First-principles data

formula, symmetry, functional, result
rhombohedral Sr2Pt3Cu, R-3m, vdW-DF3-opt2, "cell volume V (hexagonal axes, 18 atoms) 347.2 Å³; volume per atom 19.29 Å³"
TaNb2Au6In3, Cmmm, PBEsol, cell volume V (24 atoms) 434.1 Å³
Sr3CaSn2O8, Amm2, PBEsol, cell volume V 407.1 Å³; number of formula units Z 2
GaAlBSb3, Cm, PET-OMat-S (machine-learned potential), cell volume V (Z = 2) 313.4 Å³; volume per atom 26.11 Å³
tetragonal Ti4PdHg, P4/mmm, PBEsol, cell volume V 99.65 Å³; number of formula units Z 1
rhombohedral PbHfO3, R3m, r2SCAN+rVV10, "cell volume V (hexagonal axes, Z = 3) 211.4 Å³"
La2IBr5, Pm, r2SCAN+rVV10, cell volume V 258.1 Å³; number of formula units Z 1
GaAl3N4, C2/m, PBEsol, cell volume V 323.5 Å³; number of formula units Z 4
tetragonal Ba2ScAgSi2, P-4m2, r2SCAN+rVV10, cell volume V (6 atoms) 163.6 Å³
tetragonal ordered Mo0.5W0.5O3, P4mm, PBE, cell volume V 115.5 Å³; number of atoms in the cell 8; volume per atom 14.44 Å³
trigonal Sc4Ta2C4O, P-3m1, r2SCAN, cell volume V 140.9 Å³; number of atoms in the cell 11
rhombohedral ZrSi2N4, R3m, PBEsol, "cell volume V (hexagonal axes, 42 atoms) 435.4 Å³"
rhombohedral CaBiSbTiO6, R3, PBEsol+U, cell volume V (hexagonal axes) 414.5 Å³; number of atoms in the cell 30
Hg2TeSe, Pmn21, PET-OMat-S+D3(BJ) (machine-learned potential), cell volume V (8 atoms) 237.1 Å³
monoclinic Zr5NbC3, C2/m, r2SCAN, cell volume V 599.0 Å³; number of atoms in the cell 36
orthorhombic Ti3Nb2Ir, Cmmm, r2SCAN, cell volume V (Z = 4) 392.4 Å³
Cs4TlBr5, I4, HSE12s, cell volume V (Z = 2) 942.2 Å³; volume per atom 47.11 Å³
body-centered cubic Pt, -, MS2, cell volume V (2 atoms) 30.18 Å³
cubic Be4Te3Se, P-43m, GFN1-xTB (tight binding), cell volume V 163.0 Å³; number of formula units Z 1; volume per atom 20.38 Å³
cubic HfIr2Zn, Fm-3m, r2SCAN, cell volume V (Z = 4) 246.4 Å³; volume per atom 15.40 Å³
tetragonal CoPt2Cu, I4/mmm, PBEsol, cell volume V (8 atoms) 104.9 Å³
trigonal YAuTe2, P-3m1, r2SCAN+rVV10, cell volume V 111.0 Å³; number of atoms in the cell 4; volume per atom 27.74 Å³
trigonal InPbO3, P-31m, MACE-MPA-0 (machine-learned potential), cell volume V (Z = 2) 192.5 Å³
rhombohedral K2Al(IO3)6, R-3, r2SCAN, "cell volume V (hexagonal axes, 81 atoms) 1217 Å³"